Computed values

crystal & symmetry & case & method & remark & result \\
\hline
monoclinic ZrO2 & - & gallium–hafnium complex (Ga(Zr)–Hf(Zr)) & r²SCAN & - & E_bind for Ga(Zr) (q = 0) + Hf(Zr) (q = 0) ⇌ (Ga(Zr)–Hf(Zr)) (q = 0) (energy cost of separating the pair) 0.01 eV; E_bind for Ga(Zr) (q = -1) + Hf(Zr) (q = 0) ⇌ (Ga(Zr)–Hf(Zr)) (q = -1) (energy cost of separating the pair) 0.02 eV \\
monoclinic HfO2 & - & scandium–zirconium complex (Sc(Hf)–Zr(Hf)) & HSE & - & E_bind for Sc(Hf) (q = 0) + Zr(Hf) (q = 0) ⇌ (Sc(Hf)–Zr(Hf)) (q = 0) (energy cost of separating the pair) 0.00 eV; E_bind for Sc(Hf) (q = -1) + Zr(Hf) (q = 0) ⇌ (Sc(Hf)–Zr(Hf)) (q = -1) (energy cost of separating the pair) 0.02 eV \\
monoclinic Ga2O3 & - & germanium–hafnium complex (Ge(Ga)–Hf(Ga)) & HSE & - & E_bind for Ge(Ga) (q = +1) + Hf(Ga) (q = +1) ⇌ (Ge(Ga)–Hf(Ga)) (q = +2) (energy cost of separating the pair) -0.32 eV \\
low quartz (SiO2) & - & hafnium–potassium complex (Hf(Si)–K(i)) & r²SCAN & - & E_bind for Hf(Si) (q = 0) + K(i) (q = +1) ⇌ (Hf(Si)–K(i)) (q = +1) (energy cost of separating the pair) 0.27 eV \\
cubic Y2O3 & #206 & calcium–vacancy complex (Ca(Y)–V(Y)) & HSE & the host may rearrange around Ca_Y–v_Y(0); the host may rearrange around v_Y(+1) & E_bind for Ca(Y) (q = -1) + V(Y) (q = +1) ⇌ (Ca(Y)–V(Y)) (q = 0) (energy cost of separating the pair) 0.58 eV \\
rutile SnO2 & #136 & nitrogen–zinc complex (N(O)–Zn(Sn)) & HSE & - & E_bind for EF = Ev + Eg/2 (energy cost of separating the pair) 3.44 eV; E_bind for n-type limit, EF = Ec (energy cost of separating the pair) -0.36 eV; E_bind for neutral defects (energy cost of separating the pair) 2.25 eV \\
InP & - & beryllium–cadmium complex (Be(In)–Cd(In)) & HSE & the host may rearrange around Be_In–Cd_In(0) & E_bind for p-type limit, EF = Ev (energy cost of separating the pair) 0.49 eV; E_bind for neutral defects (energy cost of separating the pair) 0.49 eV \\
GaAs & - & arsenic–oxygen complex (As(Ga)–O(As)) & r²SCAN & - & E_bind for As(Ga) (q = 0) + O(As) (q = +1) ⇌ (As(Ga)–O(As)) (q = +1) (energy cost of separating the pair) 1.96 eV \\
4H-SiC & #186 & boron–fluorine complex (B(Si)–F(C)) & HSE & - & E_bind for p-type limit, EF = Ev (energy cost of separating the pair) 2.78 eV; E_bind for EF = Ev + Eg/2 (energy cost of separating the pair) 2.16 eV; E_bind for n-type limit, EF = Ec (energy cost of separating the pair) 1.37 eV; E_bind for neutral defects (energy cost of separating the pair) 4.34 eV \\
α-SnO & P4/nmm & In on Sn's site next to Y on Sn's site & r²SCAN & - & E_bind for In(Sn) (q = -1) + Y(Sn) (q = +1) ⇌ (In(Sn)–Y(Sn)) (q = 0) (energy cost of separating the pair) 0.42 eV \\
Si & - & vacancy–lithium complex (V(Si)–Li(i)) & HSE & the atom fills the vacancy & E_bind for EF = Ev + Eg/2 (energy cost of separating the pair) 0.91 eV; E_bind for neutral defects (energy cost of separating the pair) 1.49 eV \\
ordered Hf0.5Zr0.5O2 & #7 & yttrium–vacancy complex (Y(Hf)–V(O)), an ordered alloy & PBE0 & - & E_bind for Y(Hf) (q = -1) + V(O) (q = +2) ⇌ (Y(Hf)–V(O)) (q = +1) (energy cost of separating the pair) 0.67 eV; E_bind for Y(Hf) (q = -1) + V(O) (q = +1) ⇌ (Y(Hf)–V(O)) (q = 0) (energy cost of separating the pair) 0.53 eV; E_bind for Y(Hf) (q = -1) + V(O) (q = 0) ⇌ (Y(Hf)–V(O)) (q = -1) (energy cost of separating the pair) 0.06 eV; E_bind for Y(Hf) (q = -1) + V(O) (q = -2) ⇌ (Y(Hf)–V(O)) (q = -3) (energy cost of separating the pair) -0.16 eV \\
hexagonal La2O3 & #164 & germanium–nitrogen complex (Ge(La)–N(O)) & PBE0 & the host may rearrange around Ge_La–N_O(-2) & E_bind for Ge(La) (q = -1) + N(O) (q = -1) ⇌ (Ge(La)–N(O)) (q = -2) (energy cost of separating the pair) 0.52 eV \\
rhombohedral LaAlO3 & - & fluorine–vacancy complex (F(O)–V(Al)) & PBE0 & a level of F_O–v_Al may be missing & E_bind for F(O) (q = +1) + V(Al) (q = -3) ⇌ (F(O)–V(Al)) (q = -2) (energy cost of separating the pair) 1.16 eV \\
α-Al2O3 & #167 & fluorine–vacancy complex (F(O)–V(Al)) & PBE0 & v_Al can rearrange into a lower defect & E_bind for F(O) (q = +1) + V(Al) (q = -1) ⇌ (F(O)–V(Al)) (q = 0) (energy cost of separating the pair) 1.60 eV; E_bind for F(O) (q = +1) + V(Al) (q = -2) ⇌ (F(O)–V(Al)) (q = -1) (energy cost of separating the pair) 1.70 eV; E_bind for F(O) (q = +1) + V(Al) (q = -3) ⇌ (F(O)–V(Al)) (q = -2) (energy cost of separating the pair) 1.83 eV \\
bixbyite In2O3 & #206 & gallium–vacancy complex (Ga(In)–V(O)) & HSE & - & E_bind for Ga(In) (q = 0) + V(O) (q = +2) ⇌ (Ga(In)–V(O)) (q = +2) (energy cost of separating the pair) 0.50 eV \\
ZnO & - & indium–indium complex (In(Zn)–In(Zn)) & HSE & - & E_bind for In(Zn) (q = +1) + In(Zn) (q = +1) ⇌ (In(Zn)–In(Zn)) (q = +2) (energy cost of separating the pair) -0.50 eV \\
InGaZnO4 & P2/m & Si on Ga's site next to a vacancy of Ga, an ordered alloy & PBE0 & the host may rearrange around Si_Ga–v_Ga(+1); Si_Ga–v_Ga can rearrange into a lower defect; the host may rearrange around v_Ga(0); v_Ga can rearrange into a lower defect & E_bind for Si(Ga) (q = +1) + V(Ga) (q = 0) ⇌ (Si(Ga)–V(Ga)) (q = +1) (energy cost of separating the pair) 0.75 eV \\
2H-MoS2 & P63/mmc & C on S's site next to F on S's site & HSE & - & E_bind for p-type limit, EF = Ev (energy cost of separating the pair) 0.13 eV; E_bind for EF = Ev + Eg/2 (energy cost of separating the pair) 0.91 eV; E_bind for n-type limit, EF = Ec (energy cost of separating the pair) 0.87 eV; E_bind for neutral defects (energy cost of separating the pair) 0.69 eV \\
wurtzite GaN & P63mc & O on N's site next to Sc on Ga's site & r²SCAN & - & E_bind for O(N) (q = +1) + Sc(Ga) (q = 0) ⇌ (O(N)–Sc(Ga)) (q = +1) (energy cost of separating the pair) 0.35 eV \\
sinoite (Si2N2O) & - & boron–vacancy complex (B(Si)–V(O)) & PBE0 & - & E_bind for B(Si) (q = -1) + V(O) (q = +2) ⇌ (B(Si)–V(O)) (q = +1) (energy cost of separating the pair) 4.21 eV; E_bind for B(Si) (q = 0) + V(O) (q = 0) ⇌ (B(Si)–V(O)) (q = 0) (energy cost of separating the pair) 2.97 eV; E_bind for B(Si) (q = -1) + V(O) (q = 0) ⇌ (B(Si)–V(O)) (q = -1) (energy cost of separating the pair) 0.14 eV \\
h-BN & #194 & beryllium–magnesium complex (Be(B)–Mg(B)) & r²SCAN & Be_B–Mg_B(-1) has rearranged away from the named sites & E_bind for Be(B) (q = -1) + Mg(B) (q = 0) ⇌ (Be(B)–Mg(B)) (q = -1) (energy cost of separating the pair) 0.73 eV \\
diamond-cubic Ge & Fd-3m & Si on Ge's site next to a vacancy of Ge & HSE & - & E_bind for Si(Ge) (q = 0) + V(Ge) (q = 0) ⇌ (Si(Ge)–V(Ge)) (q = 0) (energy cost of separating the pair) -0.21 eV; E_bind for Si(Ge) (q = 0) + V(Ge) (q = -1) ⇌ (Si(Ge)–V(Ge)) (q = -1) (energy cost of separating the pair) -0.24 eV; E_bind for Si(Ge) (q = 0) + V(Ge) (q = -2) ⇌ (Si(Ge)–V(Ge)) (q = -2) (energy cost of separating the pair) -0.26 eV; E_bind for Si(Ge) (q = 0) + V(Ge) (q = -3) ⇌ (Si(Ge)–V(Ge)) (q = -3) (energy cost of separating the pair) -0.23 eV \\
HfSiO4 & #141 & vacancy–vacancy complex (V(Hf)–V(O)) & HSE & the host may rearrange around v_Hf–v_O(+3); v_Hf–v_O(+3) may not be converged; the host may rearrange around v_Hf(+1) & E_bind for V(Hf) (q = +1) + V(O) (q = +2) ⇌ (V(Hf)–V(O)) (q = +3) (energy cost of separating the pair) 1.37 eV \\
rutile TiO2 & #136 & aluminum–magnesium complex (Al(Ti)–Mg(Ti)) & HSE & sensitive to the host's soft mode; the host may rearrange around Al_Ti–Mg_Ti(+1) & E_bind for Al(Ti) (q = +1) + Mg(Ti) (q = 0) ⇌ (Al(Ti)–Mg(Ti)) (q = +1) (energy cost of separating the pair) 0.72 eV \\
β-Si3N4 & #176 & hafnium–oxygen complex (Hf(Si)–O(i)) & PBE0 & the host may rearrange around O_i(-2) & E_bind for Hf(Si) (q = 0) + O(i) (q = -2) ⇌ (Hf(Si)–O(i)) (q = -2) (energy cost of separating the pair) 1.29 eV \\